PBEsol gives hexagonal ThPtIn (P-62m, no. 189) a volume of the unit cell (Z = 3) of 203.5 Å³.
r²SCAN predicts that tetragonal Pd$_{5}$AlSb (P4/mmm, no. 123) has a volume of the conventional unit cell (7 atoms) of 115.0 Å³ and a volume per atom of 16.43 Å³.
MACE-MPA-0 (machine-learned potential) predicts that tetragonal CrWFe$_{2}$Ga$_{4}$Ge$_{4}$ (I-42m, no. 121) has a unit cell volume (24 atoms) of 367.6 Å³.
PBE gives WMoCo6 (P-6m2) a volume of the unit cell of 92.16 Å³ and a number of formula units Z of 1.